DFT results

phonons alone in r2SCAN, at 300 K predicts that Ti2CSb (P63/mmc, No. 194) has an electron mean free path λ at 300 K (r2SCAN) of 4.1 nm.